compound  symmetry  method  result
Pd8Sb2As  C2/m, No. 12  r²SCAN  electrons per atom (filled shells, Pd 4d) 9.3; band centre from the Fermi level (filled shells, Pd 4d) -3.08 eV; electrons per atom (filled shells, Sb 5s) 1.5; band centre from the Fermi level (filled shells, Sb 5s) -10.49 eV; electrons per atom (filled shells, Sb 5p) 3.2; band centre from the Fermi level (filled shells, Sb 5p) -4.58 eV
Sc2HfRh5Si2  P4/mbm, No. 127  r²SCAN  electrons per atom (filled shells, Si 3p) 2.7; band centre from the Fermi level (filled shells, Si 3p) -4.70 eV